Within r2SCAN meta-GGA, Mn3Ni4Ga (I4/mmm) is found to have an elastic constant C11 of 261 GPa, an elastic constant C12 of 45.7 GPa, an elastic constant C13 of 155 GPa, an elastic constant C33 of 198 GPa, an elastic constant C44 of 126 GPa and an elastic constant C66 of 71.0 GPa.